First-principles data

r2SCAN+rVV10 predicts that Ba3Ge2Te6 [I4/mmm] has a R(450 nm) of 23 %, a R(550 nm) of 25 %, a R(633 nm) of 22 % and a R(650 nm) of 24 %. r²SCAN predicts that HfZr2IrAu2In3 [Amm2] has a R(450 nm) of 45 %, a R(550 nm) of 52 %, a R(633 nm) of 53 % and a R(650 nm) of 52 %. r2SCAN+rVV10 predicts that Ba8IrPt3 [R-3m] has a R(450 nm) of 25 %, a R(550 nm) of 36 %, a R(633 nm) of 31 % and a R(650 nm) of 32 %. r²SCAN predicts that RhPt2Au [P4/mmm] has a R(450 nm) of 67 %, a R(550 nm) of 70 %, a R(633 nm) of 73 % and a R(650 nm) of 73 %.